Within r²SCAN+rVV10, NpSe₃ in P2₁/m is found to have a formation energy of -1.24 eV/atom.